DFT results

[r2SCAN] LaAu₃Ga₃ (Pmmn): hull distance = 0.0 meV atom⁻¹, cohesive energy per atom = 3.86 eV atom⁻¹, electronic DOS g(EF) = 0.30 per eV per atom, γ_band = 4.97 mJ/(mol K²), crystal density = 11.32 g/cm^3, E_form (SOC) = -0.632 eV atom⁻¹